Computed values

Compound; Space group; Theory; Result
InCl₂Br; Cm, monoclinic; PET-OMat-S+D3(BJ) (machine-learned potential); "unit cell volume 458.3 Å³; number of formula units Z 4"
Tl₃Sc₂PuTe₆; C2/m, monoclinic; r2SCAN+rVV10; unit cell volume (Z = 2) 781.2 Å³
PtSSe; P3m1; rev-vdW-DF2; "unit cell volume (12 atoms) 231.9 Å³; volume per atom 19.33 Å³"
CsK₂Ag₃C₆; C2/m, monoclinic; MACE-MPA-0 (machine-learned potential); unit cell volume (Z = 2) 643.4 Å³
Ge4SbTe5; Immm; r2SCAN+rVV10; "unit cell volume 539.8 Å³; number of formula units Z 2; volume per atom 26.99 Å³"
C14 CaAl2; P63/mmc; DFT (r2SCAN); "unit cell volume (Z = 4) 255.2 Å³; volume per atom 21.27 Å³"
Ca₃CuZn; C2/m, monoclinic; DFT (r2SCAN); "unit cell volume 556.2 Å³; number of atoms in the cell 20"
Sn₂SiGe₂; R3m, rhombohedral; PET-OMat-S (machine-learned potential); "unit cell volume (hexagonal axes) 839.0 Å³; number of formula units Z 6"
KAg₂I₃; P2₁/m, monoclinic; HSEsol; "unit cell volume (Z = 2) 469.7 Å³; volume per atom 39.14 Å³"
Ge₃Si₄; R3m, rhombohedral; DFT (LDA); "unit cell volume (hexagonal axes, Z = 6) 859.0 Å³; volume per atom 20.45 Å³"
CaLaSi2; Cmcm; PET-OMAD-S (machine-learned potential); "unit cell volume (Z = 4) 383.9 Å³; volume per atom 23.99 Å³"
SO₃; P6₃22, hexagonal; PET-MAD-S 1.6+D3(BJ) (machine-learned potential); unit cell volume (Z = 2) 58.42 Å³